Simulation summary

PtIn6Ge2O9 (Fm-3m)
functional: GW (G0W0@r2SCAN)
computed band gap: 2.85 eV

CaAgSeCl (R-3m), +3% biaxial strain in (0001), no Poisson relaxation
functional: rVV10
computed band gap: 1.32 eV